Cr8Co6PdPt [P2/m] (on the lattice of Ti8Co6PdPt) was studied in r2SCAN, where its polycrystalline longitudinal sound velocity equals 4.549 km s⁻¹, its polycrystalline transverse sound velocity equals 2.666 km s⁻¹ and its θD from elastic constants equals 365.0 K.
PbMn4Nb [No. 216] was studied in MACE-MPA-0 (machine-learned potential), where its polycrystalline longitudinal sound velocity equals 4.632 km s⁻¹, its polycrystalline transverse sound velocity equals 2.119 km s⁻¹ and its θD from elastic constants equals 296.0 K.
Within SevenNet-0 (machine-learned potential), BaIn2 [Fd-3m] is found to have a polycrystalline longitudinal sound velocity of 2.626 km s⁻¹, a polycrystalline transverse sound velocity of 1.249 km s⁻¹ and a θD from elastic constants of 130.1 K.
Fe5B2 [No. 65] was studied in PBEsol, where its polycrystalline longitudinal sound velocity equals 7.367 km s⁻¹, its polycrystalline transverse sound velocity equals 4.204 km s⁻¹ and its θD from elastic constants equals 662.8 K.
cubic TiS2 [Fd-3m] was studied in PBEsol, where its polycrystalline longitudinal sound velocity equals 5.340 km s⁻¹, its polycrystalline transverse sound velocity equals 3.064 km s⁻¹ and its θD from elastic constants equals 383.0 K. As measured, TiS2 (P-3m1) has a Debye temperature of 234 K (calorimetric, from T^3 term, counting one atom per mole, low-temperature heat capacity).
ReMn2CrTa2 [No. 12] was studied in PBEsol, where its polycrystalline longitudinal sound velocity equals 5.186 km s⁻¹, its polycrystalline transverse sound velocity equals 2.512 km s⁻¹ and its θD from elastic constants equals 350.3 K.